First-principles data

Q: What does r²SCAN give for Zr3N [#63]?
A: The computed energy band gap is 0.0 eV.